compound & symmetry & functional & k²_max (thickness-shear mode) [%] & highest e$_{31}$,f under substrate clamping [C m⁻²] & energy-harvesting figure of merit FOM_max [GPa] \\
\hline
PdCrSnO6 & P42nm & r2SCAN and PBEsol+U & 1.4 & 0.73 & 2.4 \\
Al$_{8}$SiO$_{14}$ & Pmc2$_{1}$, orthorhombic & r2SCAN meta-GGA & 0.7 & 0.16 & 0.48 \\